Computed values

Fm-3m Ag(110) on Pnma MoO3(100) was studied in r2SCAN+rVV10 (remark: this method failed a lab check: work of separation), where its separation work equals 0.800 J/m2.
AgCu$_2$Cl$_6$ (P-1, triclinic) was studied in r2SCAN+rVV10, where its stiffness coefficient c$_{44}$ equals 17.5 GPa, its stiffness coefficient c$_{55}$ equals 9.5 GPa, its stiffness coefficient c$_{66}$ equals 16.6 GPa, its stiffness coefficient c$_{14}$ equals 3.1 GPa, its stiffness coefficient c$_{15}$ equals 0.2 GPa and its stiffness coefficient c$_{16}$ equals 3.3 GPa.